Simulation summary

Task: estimate the hybrid DFT (HSE06) result for Ni6Na5O12 in P1.
Answer: calculated bandgap 1.92 eV